We ran r²SCAN+rVV10 on monoclinic BiPo3Sc (C2/m) and found that its cell volume (20 atoms) is 698.8 Å³.

We ran OFR2 on tetragonal H2Hf2Pd (I4/mmm) and found that its cell volume is 122.0 Å³, its number of atoms in the cell is 10 and its volume per atom is 12.20 Å³.